First-principles data

According to r2SCAN+rVV10 with HSE06 band edges, S on Zn's site in Hg3ZnS4 (P-43m) (in the growth that favours it most) has an E_form at the VBM (q = +4) of 0.97 eV, an E_form at the VBM (q = +2) of 0.78 eV, an E_form at the VBM (q = +1) of 1.11 eV, an E_form at the VBM (q = 0) of 1.75 eV and an E_form at the VBM (q = -1) of 2.89 eV.

According to r2SCAN+rVV10 with HSE06 band edges, the point defect V_Hg in magnesium mercury telluride (Mg2HgTe3) (#9) (growth conditions giving the lowest defect formation energy) (remark: further charges may be stable) has an E_form at the VBM (q = +2) of 1.37 eV, an E_form at the VBM (q = +1) of 2.43 eV, an E_form at the VBM (q = 0) of 2.16 eV, an E_form at the VBM (q = -1) of 2.50 eV and an E_form at the VBM (q = -2) of 3.51 eV.

According to r2SCAN with HSE06 band edges, the point defect Cr_Sn in indium tin oxide (In4Sn3O12) (#1) (1a site (0.4, 0.69, 0.86), most favorable growth conditions for the defect) has an E_form at the VBM (q = +2) of -2.62 eV and an E_form at the VBM (q = -1) of 3.02 eV.

At the r2SCAN with HSE06 band edges level, the point defect Al_Si in BaGeSi3O9 (#188) (growth conditions giving the lowest defect formation energy) (remark: further charges may be stable) shows an E_form at the VBM (q = 0) of 1.69 eV and an E_form at the VBM (q = -1) of 3.61 eV.

According to r2SCAN with HSE06 band edges, the point defect V_Y in 2H-YCuO2 (growth conditions giving the lowest defect formation energy) (remark: further charges may be stable) has an E_form at the VBM (q = -2) of 6.29 eV and an E_form at the VBM (q = -3) of 7.89 eV.

According to r2SCAN with HSE06 band edges, Mg on Si's site in Mg2SiSe4 (Pnma) (in the growth that favours it most) has an E_form at the VBM (q = +2) of 0.98 eV, an E_form at the VBM (q = +1) of 1.88 eV, an E_form at the VBM (q = 0) of 2.29 eV, an E_form at the VBM (q = -1) of 2.96 eV and an E_form at the VBM (q = -2) of 3.99 eV.

At the r2SCAN with HSE06 band edges level, the point defect Cu_Al in Cu2AlBSe4 (#82) (growth conditions giving the lowest defect formation energy) shows an E_form at the VBM (q = -2) of 2.21 eV, an E_form at the VBM (q = -3) of 5.43 eV and an E_form at the VBM (q = -4) of 8.07 eV.

At the r2SCAN with HSE06 band edges level, the point defect V_Mo in alpha-Bi2Mo3O12 (lattice site 4e (0.26, 0.13, 0.8), growth environment where the defect forms most readily) shows an E_form at the VBM (q = +1) of 5.10 eV, an E_form at the VBM (q = -1) of 7.40 eV, an E_form at the VBM (q = -2) of 8.76 eV and an E_form at the VBM (q = -3) of 11.37 eV.